First-principles data

- Ni₂GaAl₂ (space group #156): DFT (r2SCAN) shear modulus 93 GPa, Young's modulus 230 GPa
- Sr₂MgIr₄Ga₃ (space group #115): DFT (r2SCAN) shear modulus 42.1 GPa, Young's modulus 113 GPa, Poisson ratio 0.34, density 10.2 g/cm³, hydrostatic bulk modulus 114 GPa, universal anisotropy index 0.22
- Cu2NiO4 (space group C2/c): r²SCAN+U shear modulus 63 GPa, Young's modulus 166 GPa
- YInGaSn (space group #47): DFT (r2SCAN) shear modulus 30.0 GPa, Young's modulus 78.0 GPa, Poisson ratio 0.30, density 6.99 g/cm³, hydrostatic bulk modulus 65.5 GPa, universal anisotropy index 0.24
- Cu₂CrSiS₄ (space group #121): DFT (r2SCAN) shear modulus 31.3 GPa, Young's modulus 83.3 GPa, Poisson ratio 0.33, density 3.82 g/cm³, hydrostatic bulk modulus 82.1 GPa, universal anisotropy index 0.39
- La₃RhIrPtSn₃ (space group #174): DFT (r2SCAN) shear modulus 44.9 GPa, Young's modulus 118 GPa, Poisson ratio 0.31, density 9.98 g/cm³, hydrostatic bulk modulus 104 GPa, universal anisotropy index 0.07
- HfPtGe (space group #62): DFT (r2SCAN) shear modulus 87.1 GPa, Young's modulus 227 GPa, Poisson ratio 0.30, density 14.7 g/cm³, hydrostatic bulk modulus 190 GPa, universal anisotropy index 0.12
- Zn₂WMoN₄ (space group #187): DFT (r2SCAN) shear modulus 123 GPa, Young's modulus 323 GPa, Poisson ratio 0.31, density 9.88 g/cm³, hydrostatic bulk modulus 281 GPa, universal anisotropy index 1.5
- Ni₂ScAsO₆ (space group #146): r²SCAN+U shear modulus 103 GPa, Young's modulus 264 GPa, Poisson ratio 0.28, density 5.49 g/cm³, hydrostatic bulk modulus 203 GPa, universal anisotropy index 0.08
- inverse Heusler Mn₂NiGa (space group #216): DFT (r2SCAN) shear modulus 35.3 GPa, Young's modulus 96.4 GPa, Poisson ratio 0.37, density 7.64 g/cm³, hydrostatic bulk modulus 121 GPa, universal anisotropy index 55
- LaYPtZn (space group #38): DFT (r2SCAN) shear modulus 19.8 GPa, Young's modulus 54.4 GPa, Poisson ratio 0.37, density 8.26 g/cm³, hydrostatic bulk modulus 71.5 GPa, universal anisotropy index 0.64
- V₂PtC (space group #194): DFT (r2SCAN) shear modulus 127 GPa, Young's modulus 327 GPa
- SrLaAgAu (space group Amm2): DFT (r2SCAN) shear modulus 15.8 GPa, Young's modulus 42.7 GPa, Poisson ratio 0.35, density 7.60 g/cm³, hydrostatic bulk modulus 46.9 GPa, universal anisotropy index 0.29
- Ni₇PtAs₂ (space group #139): DFT (r2SCAN) shear modulus 54.4 GPa, Young's modulus 149 GPa, Poisson ratio 0.37, density 9.95 g/cm³, hydrostatic bulk modulus 186 GPa, universal anisotropy index 1.5
- CrCo₄Ni (space group #123): DFT (r2SCAN) shear modulus 99.6 GPa, Young's modulus 259 GPa, Poisson ratio 0.30, density 8.88 g/cm³, hydrostatic bulk modulus 216 GPa, universal anisotropy index 2.0
- Sr2CaRh4Sn3 (space group P-4m2): DFT (r2SCAN) shear modulus 28.0 GPa, Young's modulus 75.8 GPa, Poisson ratio 0.35, density 7.19 g/cm³, hydrostatic bulk modulus 86.4 GPa, universal anisotropy index 0.41
- SrLa₂Ga₂ZrN₆ (space group #9): r²SCAN+rVV10 shear modulus 56 GPa, Young's modulus 140 GPa
- Ti₄InC₂Sb (space group #187): DFT (r2SCAN) shear modulus 89.9 GPa, Young's modulus 222 GPa, Poisson ratio 0.24, density 6.26 g/cm³, hydrostatic bulk modulus 140 GPa, universal anisotropy index 0.04
- InCr₂F₆ (space group #5): r²SCAN+U shear modulus 11.6 GPa, Young's modulus 31.1 GPa, Poisson ratio 0.34, density 3.69 g/cm³, hydrostatic bulk modulus 29.6 GPa, universal anisotropy index 0.82
- Mg₈AuZn₂ (space group #71): DFT (r2SCAN) shear modulus 27.0 GPa, Young's modulus 69.2 GPa, Poisson ratio 0.28, density 4.04 g/cm³, hydrostatic bulk modulus 52.5 GPa, universal anisotropy index 3.4
- CoPtSi (space group #216): DFT (r2SCAN) shear modulus 81.6 GPa, Young's modulus 211 GPa, Poisson ratio 0.29, density 11.3 g/cm³, hydrostatic bulk modulus 168 GPa, universal anisotropy index 0.31
- Ni₃GaAl₂ (space group #123): DFT (r2SCAN) shear modulus 73.3 GPa, Young's modulus 193 GPa, Poisson ratio 0.32, density 7.04 g/cm³, hydrostatic bulk modulus 178 GPa, universal anisotropy index 2.4
- LaMgAlTe4 (space group I-4): r²SCAN+rVV10 shear modulus 19 GPa, Young's modulus 49 GPa
- Y₁₂Ni₅In (space group #71): DFT (r2SCAN) shear modulus 26.6 GPa, Young's modulus 69.2 GPa, Poisson ratio 0.30, density 5.47 g/cm³, hydrostatic bulk modulus 57.9 GPa, universal anisotropy index 0.17
- SrCaPd₂Ga₄ (space group #38): DFT (r2SCAN) shear modulus 23.7 GPa, Young's modulus 62.0 GPa, Poisson ratio 0.31, density 6.26 g/cm³, hydrostatic bulk modulus 47.7 GPa, universal anisotropy index 1.5
- PdAu₁₅ (space group #187): DFT (r2SCAN) shear modulus 23.3 GPa, Young's modulus 66.6 GPa, Poisson ratio 0.43, density 18.3 g/cm³, hydrostatic bulk modulus 154 GPa, universal anisotropy index 0.40
- α-WC: DFT (PBEsol) shear modulus 296 GPa, Young's modulus 715 GPa [experiment: shear modulus = 270 GPa (ceramic, typical value), Young's modulus = 717 GPa (fiber or wire)]
- LiBa₃Ru₂O₉ (space group #63): DFT (r2SCAN) shear modulus 44.7 GPa, Young's modulus 115 GPa, Poisson ratio 0.29, density 6.19 g/cm³, hydrostatic bulk modulus 91.8 GPa, universal anisotropy index 0.36
- Y₂CoOs₃Si₄ (space group #21): DFT (r2SCAN) shear modulus 94 GPa, Young's modulus 239 GPa
- ScTiSb (space group #139): r²SCAN+rVV10 shear modulus 54 GPa, Young's modulus 137 GPa
- KMgHF₂ (space group #51): r²SCAN+rVV10 shear modulus 46 GPa, Young's modulus 110 GPa
- Tm₂CuB₄O₁₀ (space group #14): DFT (r2SCAN) shear modulus 123 GPa, Young's modulus 308 GPa, Poisson ratio 0.26, density 6.69 g/cm³, hydrostatic bulk modulus 208 GPa, universal anisotropy index 0.09